GGA-PBE run on CoMnVS4 (space group Imma) finished: unit cell volume = 478.6 Å³, number of formula units Z = 4
PET-OMat-S (machine-learned potential) run on MnCoGa2 (space group P4/mmm) finished: unit cell volume = 50.79 Å³, number of atoms in the cell = 4
r²SCAN run on Ru2O5 (space group P4_2/mnm) finished: unit cell volume (28 atoms) = 352.5 Å³
AM05 run on wurtzite BeS finished: unit cell volume = 57.11 Å³, number of formula units Z = 2
BEEF-vdW run on Ba4PC (space group P2/m) finished: unit cell volume (Z = 1) = 275.0 Å³
GGA-PBEsol run on Ba2PdPtGe6 (space group Amm2) finished: unit cell volume (Z = 2) = 422.6 Å³, volume per atom = 21.13 Å³
r²SCAN run on TmNb3O6 (space group P6_322) finished: unit cell volume (Z = 2) = 250.0 Å³
r²SCAN run on NaZr2CS2 (space group P-3m1) finished: unit cell volume = 102.7 Å³, number of formula units Z = 1